Calculated properties

When the YBiO$_4$ (021) surface (C2/c, no. 15) (terminated by a half-occupied layer of O over O, a half-occupied layer of O and O, from the bulk band edges) is calculated with HSE06, the surface ionization potential is 7.42 eV.

We ran HSE06 on Ca$_2$BiInS$_5$ (Cmc2$_1$, no. 36) (P = 6 GPa) and found that its calculated direct band gap is 2.739 eV.

We ran DD-RSH-CAM on a vanadium-for-silicon substitution in 4H-SiC (site at 0 0 0, multiplicity 2, Wyckoff letter a) and found that its reorganisation energy λ for hole capture by a centre of charge -1 is 0.39 eV, its mean phonon energy E$_{ph}$ for capture of a hole by the -1 charge state is 92 meV and its lower bound on the Huang–Rhys factor S for hole capture in charge state -1 is 4.2.

When GeCl$_2$ (C2/c, no. 15) is calculated with r2SCAN+rVV10 shifted to the HSE06 gap, the long-wavelength refractive index is 2.10, the optical permittivity ε$_{opt}$ is 4.39, the real part of the complex refractive index at 589 nm is 2.19, the long-wavelength refractive-index anisotropy is 0.183, the birefringence value (Δn) at λ = 589 nm is 0.211 and the Abbe coefficient is 16.

We ran r2SCAN on B2 PuAs and found that its reflectivity for light of wavelength 450 nm is 32 %, its reflectivity for light of wavelength 550 nm is 45 %, its reflectivity for light of wavelength 633 nm is 51 % and its reflectivity for light of wavelength 650 nm is 51 %.

We ran r2SCAN on Cu$_4$ZrS$_4$ (I-42m, no. 121) (remark: signs depend on the cell's orientation) and found that its piezo constant e14 is -0.04 C/m² and its piezo constant e36 is -0.15 C/m².

We ran r2SCAN+rVV10 on the Mg$_3$NF$_3$ (100)/silicon (100) interface and found that its shortest nearest-neighbor distance across the interface is 1.82 Å and its interface dipole (ID) is -2.18 eV.

We ran r2SCAN on Mg$_3$AuZn (Imma, no. 74) and found that its interband contribution to ε$_2$ at 0.5 eV is 110, its interband contribution to ε$_2$ at 0.75 eV is 59, its interband contribution to ε$_2$ at 1 eV is 45, its interband contribution to ε$_2$ at 1.25 eV is 34, its interband contribution to ε$_2$ at 1.5 eV is 26 and its interband contribution to ε$_2$ at 2 eV is 20.

When LuMn2Ge2 (I4/mmm) is calculated with r2SCAN, the volume scaling exponent of the magnetic moment is 1.02 and the inverse volume compressibility is 81.1 GPa.

When RbKSiSe$_3$ (C2/m, no. 12) is calculated with r2SCAN+rVV10, the Rb 4p PDOS per atom integrated over occupied states is 6.0, the VBM-referenced center of mass of the occupied Rb 4p partial DOS is -10.32 eV, the K 3p PDOS per atom integrated over occupied states is 6.0, the VBM-referenced center of mass of the occupied K 3p partial DOS is -13.18 eV, the Si 3p PDOS per atom integrated over occupied states is 2.3 and the Se 4p PDOS per atom integrated over occupied states is 4.8.

When Cd3Zn13O2S14 (P-4m2) is calculated with an estimate of the branch point (r2SCAN), the E$_{BP}$ − E$_{VBM}$ is 1.50 eV.

When the Ag$_2$BaS$_2$ (0001)/potassium lutetium sulfide (10-14) heterointerface is calculated with r2SCAN+rVV10 with HSE06 band edges, the valence band offset (Ag$_2$BaS$_2$ relative to KLuS$_2$) is 0.383 eV and the conduction band offset (Ag$_2$BaS$_2$ relative to KLuS$_2$) is -0.913 eV.

When RbUSbO$_6$ (Imma, no. 74) is calculated with r2SCAN, the zz component of the Sb electric-field-gradient tensor in its principal axis system is -6.02 ×10²¹ V/m², the EFG asymmetry (Sb) is 0.12, the Sb quadrupolar coupling magnitude is 79.1 MHz and the highest nuclear quadrupole resonance frequency of antimony is 23.7 MHz.

When a gadolinium-for-hafnium substitution (GdHf) in m-HfO$_2$ is calculated with r2SCAN with HSE06 band edges, the free-to-bound emission linewidth at 300 K (electron capture in charge state 0) is 0.62 eV.

We ran PBEsol on W2Ru6SiGe3 (I4mm) and found that its near-Fermi-level density of states (DOS, window half-width ≈ 0.4 eV) is 0.487 states/eV per atom.

We ran r2SCAN on alpha-MoGe$_2$ and found that its zz component of the Mo electric-field-gradient tensor in its principal axis system is -7.16 ×10²¹ V/m², its EFG asymmetry (Mo) is 0.12, its Mo quadrupolar coupling magnitude is 3.81 MHz and its highest nuclear quadrupole resonance frequency of molybdenum is 1.14 MHz.

When Zr4C3P (P63/mmc) is calculated with r2SCAN, the unscreened intraband plasma energy is 3.71 eV, the lowest of the three principal unscreened plasma energies is 1.52 eV, the first (lowest) plasmon energy is 19.77 eV, the absorptance averaged over the solar spectrum in the opaque limit is 51 %, the luminous transmittance T$_{lum}$ for a 10 nm thin film is 32 % and the spectral width of the hyperbolic regime is 0.51 eV.

When the GaAl$_2$P$_3$ (010) surface (Cc, no. 9) (terminated by GaAlP$_2$ over Al$_2$P$_2$, from the bulk band edges) is calculated with HSE06, the surface electron affinity χ is 3.76 eV.

We ran HSE06 on Pd$_6$AsS (P2$_1$/m, no. 11) and found that its net spin moment is 0.00 Bohr magnetons per atom.

When a self-trapped hole (STH) in AlVO$_4$ (C2/m, no. 12) is calculated with r2SCAN, the trapping energy is 0.50 eV, the energy level above the valence band maximum is 1.31 eV, the strain energy of the distorted lattice is 0.81 eV and the hopping activation energy E$_a$ is 0.10 eV.

When rhombohedral double perovskite Ba$_2$BiSbO$_6$ is calculated with HSE06, the wavenumber of the lowest-lying optical phonon at the Brillouin zone centre (negative if imaginary) is 22.43 cm-1.

When TiW$_2$ (P-3m1, no. 164) is calculated with r2SCAN, the Ti-projected spin moment magnitude from a calculation with spin-orbit coupling is 0.32 μ_B.

We ran r2SCAN with HSE06 band edges on a fluorine-for-selenium substitution (FSe) in AgZn$_2$GaSe$_4$ (I-42m, no. 121) and found that its zero-phonon line energy E$_{ZPL}$ for capture of a hole by the defect with charge -1 is 1.05 eV, its reorganisation energy λ for hole capture by a centre of charge -1 is 0.40 eV, its mean phonon energy E$_{ph}$ for capture of a hole by the -1 charge state is 18 meV, its lower bound on the Huang–Rhys factor S for hole capture in charge state -1 is 21.7, its classical NMP hole-capture barrier (initial charge state -1) is 0.27 eV and its luminescence peak if a centre of charge -1 captures a hole radiatively is 0.66 eV.

When CeTh$_5$N$_6$ (C2/m, no. 12) is calculated with r2SCAN, the calculated E$_g$ is 0.00 eV.

We ran r2SCAN+rVV10 on H6O2UF6 (C2/m, monoclinic) and found that its hull distance is 60 meV per atom, its cohesion energy is 4.26 eV per atom, its mass per unit volume is 3.85 g/cc and its formation energy per atom including spin-orbit coupling is -2.195 eV per atom.

We ran r2SCAN+U on TlFeSbF$_6$ (P1, no. 1) and found that its effective mass of electrons is 0.91 m_0.

When Hf$_2$Rh$_5$Pt (Pbam, no. 55) is calculated with r2SCAN, the real part of the dielectric function at 633 nm is -6.5 and the imaginary relative permittivity (2nk) at 633 nm is 16.

When Ba3CaPd8 (R3m) is calculated with r2SCAN, the average Bader charge of Ba is 1.15 e, the average Bader charge of Ca is 1.39 e and the average Bader charge of Pd is -0.61 e.

We ran r2SCAN on Mn$_2$SiS$_4$ olivine and found that its incompressibility is 61 GPa.

When a (0 1 0) slab of TaPdBa4O8 (Cmmm, orthorhombic) (2 O termination above 2 Ba, from the bulk band edges) is calculated with r2SCAN, the surface ionization potential is 2.55 eV.

We ran r2SCAN on NdAl3(BO3)4 (C2/c) and found that its RMS atomic displacement (Nd, a axis, 298 K) is 0.069 Å, its √⟨u_b²⟩ of Nd at 298 K is 0.069 Å, its Nd c-axis RMS displacement at 298 K is 0.073 Å, its RMS atomic displacement (Al, a axis, 298 K) is 0.060 Å, its √⟨u_b²⟩ of Al at 298 K is 0.058 Å and its Al c-axis RMS displacement at 298 K is 0.061 Å.

When Ba$_2$NiWO$_6$ (Fm-3m, no. 225) is calculated with HSE06, the optical permittivity ε$_{opt}$ is 4.52, the n is 2.13, the birefringence δ is 0.000, the reflectance R (hν < E$_g$) is 0.130 and the electronic polarizability α$_e$ is 17.0 Å³ per formula unit.